DFT results

We ran HSE06+D3 on MgTe [P4/nmm] and found that its unit cell volume (4 atoms) is 124.7 Å³ and its volume per atom is 31.17 Å³. When SrZnIn [C2/m] is calculated with r2SCAN+SOC, the unit cell volume is 318.2 Å³ and the number of formula units Z is 4. We ran MACE-MPA-0 (machine-learned potential) on MgPtAgGa [F-43m] and found that its unit cell volume (16 atoms) is 264.2 Å³ and its volume per atom is 16.51 Å³. When FeCoPt4Ni6 [Immm] is calculated with r2SCAN, the unit cell volume is 299.5 Å³, the number of formula units Z is 2 and the volume per atom is 12.48 Å³. We ran r2SCAN on lutetium tellurate [P-31c] and found that its unit cell volume is 234.5 Å³ and its number of formula units Z is 2. We ran r2SCAN on YZrO3 [C2] and found that its unit cell volume (80 atoms) is 1106 Å³. When PtAu3Ga2 [Cmc21] is calculated with r2SCAN, the unit cell volume is 406.3 Å³ and the number of formula units Z is 4. We ran CHGNet 0.3.0 (machine-learned potential) on MoSi2-type AlAu2 [I4/mmm] (remark: doubtful: it relaxed to a cell whose proportions differ from the given one's by over 8%) and found that its unit cell volume is 104.8 Å³, its number of formula units Z is 2 and its volume per atom is 17.46 Å³. We ran r2SCAN on cubic antiperovskite Mg3AsN and found that its unit cell volume is 74.30 Å³, its number of atoms in the cell is 5 and its volume per atom is 14.86 Å³. When Hf2Al [I4/mcm] is calculated with PBEsol, the unit cell volume (12 atoms) is 237.4 Å³. We ran PET-MAD-S 1.6 (machine-learned potential) on AuBi4 [Ccce] and found that its unit cell volume (20 atoms) is 598.7 Å³. When MnTi4S8 [P-3m1] is calculated with r2SCAN+rVV10, the unit cell volume (13 atoms) is 238.2 Å³. We ran r2SCAN on Ti2CdN [P63/mmc] and found that its unit cell volume (8 atoms) is 114.0 Å³. When Cs4Sc3F13 [P4/mmm] is calculated with r2SCAN, the unit cell volume (20 atoms) is 389.4 Å³ and the volume per atom is 19.47 Å³. We ran HSE06 on Rb4NaInLi2Te4 [I-42m] and found that its unit cell volume (24 atoms) is 888.2 Å³ and its volume per atom is 37.01 Å³. When GeSiCSn [Cm] is calculated with r2SCAN, the unit cell volume (24 atoms) is 439.3 Å³ and the volume per atom is 18.30 Å³. When CaAg2SnSe4 [I-42m] is calculated with HSE06, the unit cell volume is 474.3 Å³, the number of formula units Z is 2 and the volume per atom is 29.64 Å³. We ran r2SCAN on HfPd8Sb2 [Immm] and found that its unit cell volume (22 atoms) is 372.5 Å³. We ran PET-OMat-S (machine-learned potential) on BaAg2In [R-3m] and found that its unit cell volume (hexagonal axes, Z = 3) is 356.6 Å³. We ran r2SCAN+D3(BJ) on 1T-PtSe2 [P-3m1] and found that its unit cell volume (Z = 1) is 63.05 Å³. We ran PET-MAD-S 1.6+D3(BJ) (machine-learned potential) on Al2ScInN4 [R3m] and found that its unit cell volume (hexagonal axes, 24 atoms) is 239.4 Å³. We ran PET-OMat-S (machine-learned potential) on Ti6IrBi [Pm-3] and found that its unit cell volume (Z = 1) is 136.8 Å³. We ran PBE+D4 on antimony(III) selenide [C2/m] and found that its unit cell volume (Z = 4) is 529.8 Å³. When Ca4Cd [I4/m] is calculated with PET-OMAD-S (machine-learned potential), the unit cell volume (10 atoms) is 353.4 Å³.